Computed values

Compound & Symmetry & Functional & Remark & Result \\
\hline
GdTl3 & Pm-3m & DFT-r2SCAN & - & magnetic moment per formula unit 0.00 μB \\
rhombohedral RbIF$_6$ & R$\bar{3}$ & DFT-PBE & - & net magnetic moment 0.00 μB per formula unit \\
rhombohedral bismuth scandium bromide (BiScBr$_6$) & R3 & r²SCAN+rVV10 & - & magnetic moment per formula unit 0.00 μB \\
orthorhombic zirconium rhenium nitride (Zr$_2$Re$_7$N$_{14}$) & C222$_1$ & DFT-PBEsol & - & magnetic moment per formula unit 0.00 μB \\
tetragonal strontium ruthenium phosphide (SrRu$_2$P$_2$) & I4/mmm & DFT-r2SCAN & - & total magnetic moment per formula unit 0.00 μB \\
hexagonal cobalt silicide (Co$_5$Si) & P$\bar{6}$2m & DFT-r2SCAN & another spin order may be lower & net magnetic moment per formula unit 7.99 μB \\
monoclinic Li$_3$Sb$_2$(PO$_4$)$_3$ & P2$_1$/c & DFT-r2SCAN & - & net moment per formula unit 0.00 μB \\
tetragonal tantalum vanadium platinum nitride (TaV$_2$PtN) & P4/mmm & DFT-r2SCAN & - & magnetic moment 0.00 μB per formula unit \\
orthorhombic intermetallic La$_2$Co$_2$NiPt & Imm2 & DFT-PBEsol & another spin order may be lower & total spin moment 0.60 μB per formula unit \\
tetragonal intermetallic Mn$_2$PdPt & P4/mmm & DFT-PBE & - & total spin moment per formula unit 0.00 μB \\
rhombohedral nickel titanium nitride (NiTiN$_2$) & R$\bar{3}$m & r²SCAN+rVV10 & - & magnetic moment 0.00 μB/formula unit \\
rhombohedral Y$_3$ZnPO$_3$F$_2$ & R$\bar{3}$m & DFT-r2SCAN & - & magnetic moment per formula unit 0.00 μB \\
rhombohedral lithium gadolinium selenide (LiGdSe$_2$) & R$\bar{3}$m & PW91 & other calculations of this phase find no net moment & magnetic moment 7.0 μB per formula unit \\
orthorhombic barium silver silicide (BaAgSi) & Immm & DFT-r2SCAN & - & total magnetic moment per formula unit 0.00 μB \\
BaLa4NiS4 & Cmcm & DFT-r2SCAN & - & net magnetic moment 0.00 μB/formula unit \\
CdCoNiPb & F-43m & r²SCAN+SOC & another spin order may be lower & total magnetic moment 1.66 μB/formula unit \\
orthorhombic cesium silver vanadium fluoride (CsAgVF$_6$) & Imma & DFT-r2SCAN & another spin order may be lower & net magnetic moment per formula unit 1.00 μB \\
monoclinic barium copper niobium oxide (Ba$_7$CuNb$_{16}$O$_{48}$) & Pm & r²SCANh & the magnetic order is undecided & total spin moment per formula unit 1.00 μB \\
orthorhombic KMnHO & Cmce & r²SCAN+rVV10 & - & net magnetic moment 0.00 μB per formula unit \\
Nb3PdAu & I4mm & DFT-r2SCAN & - & total spin moment per formula unit 0.00 μB \\
tetragonal intermetallic MnFe$_2$Al & I4/mmm & DFT-HSE06 & doubtful: the run may have ended in a false, metastable or unconverged electronic or spin state & magnetic moment 0.00 μB per formula unit \\
tetragonal lanthanum cobalt oxide (LaCoO$_3$) & P4/mbm & WC & another spin order may be lower & net magnetic moment 1.50 μB/formula unit \\
monoclinic LiMoNS & Cm & r²SCAN+rVV10 & - & total magnetic moment 0.00 μB/formula unit \\
monoclinic Na$_3$BaCrW$_2$ReO$_{12}$ & P2/c & r²SCAN+U & - & magnetic moment 0.00 μB per formula unit \\
tetragonal NaLi$_3$Ag$_2$BiSb & P$\bar{4}$m2 & DFT-r2SCAN & - & net moment 0.00 μB/formula unit \\
cubic intermetallic MgZrFe$_4$ & F$\bar{4}$3m & DFT-r2SCAN & - & magnetic moment per formula unit 7.97 μB \\
orthorhombic intermetallic Ti$_3$Co$_4$Al & Fmmm & r²SCAN+rVV10 & another spin order may be lower & net magnetic moment 3.00 μB per formula unit \\
Eu4IrPt3 & Pmm2 & DFT-r2SCAN & - & net moment per formula unit 26.83 μB \\
monoclinic intermetallic Ru$_2$Ir$_2$Co$_5$Pt & C2/m & TM & another spin order may be lower & magnetic moment 7.67 μB per formula unit \\
trigonal lithium manganese nitride (Li$_5$Mn$_3$N$_6$) & P31m & DFT-r2SCAN & - & magnetic moment 8.00 μB/formula unit \\
tetragonal Mo$_5$Si$_2$As & I4/mcm & DFT-r2SCAN & - & magnetic moment 0.00 μB/formula unit \\
monoclinic trirutile CrTa$_2$O$_6$ & - & r²SCAN+U & - & magnetic moment per formula unit 0.00 μB \\